r²SCAN run on MgCaPO4F (space group #15), sheared by +1.12% between the [100] and [010] axes finished: E(ε) − E(0) = 0.175 meV/atom, stress in shear = 0.450 GPa
r²SCAN run on CdSiN2 (space group #33), for T = 300 K finished: lattice contribution to the thermal conductivity parallel to a = 24 W/m-K, κ_lat (b axis) = 27 W/m-K, lattice thermal conductivity along the c axis = 29 W/m-K